Simulation summary

r2SCAN with HSE06 band edges gives the point defect Mg_Te in orthorhombic MgTe2O5 (Pbcn, orthorhombic) (remark: further charges may be stable) a PL band width W(300 K) for electron capture by the -1 state of 0.59 eV.
r2SCAN+rVV10 with HSE06 band edges predicts that the point defect Cu_i in rhombohedral tellurium (R-3, rhombohedral) (remark: further charges may be stable) has a PL band width W(300 K) for electron capture by the 0 state of 0.22 eV.
r2SCAN with HSE06 band edges predicts that the point defect Sn_Bi in Aurivillius-phase strontium bismuth tantalum oxide (Cmc21, orthorhombic) has a FWHM at 300 K of the luminescence from hole capture by a centre of charge -1 of 0.64 eV.
r2SCAN with HSE06 band edges gives the point defect P_Ga in ZB gallium monoarsenide a FWHM at 300 K of the luminescence from hole capture by a centre of charge 0 of 0.25 eV.
r2SCAN with HSE06 band edges gives the point defect Vac_Mg in cubic Mg3HgS4 (P-43m, cubic) (remark: further charges may be stable) a PL band width W(300 K) for electron capture by the -1 state of 0.47 eV.
r2SCAN+rVV10 with HSE06 band edges predicts that the point defect Sb_Al in tetragonal In3AlSb4 (I-42m, tetragonal) has a PL band width W(300 K) for electron capture by the +2 state of 0.18 eV.
r2SCAN with HSE06 band edges predicts that the point defect Nb_Zr in orthorhombic zirconium tungstate phosphate (Pbcn, orthorhombic) (remark: further charges may be stable) has a FWHM at 300 K of the luminescence from hole capture by a centre of charge 0 of 0.72 eV.
r2SCAN with HSE06 band edges predicts that Co on Mg's site in MgSc2S4 (Fd-3m) has a PL band width W(300 K) for electron capture by the +1 state of 0.35 eV.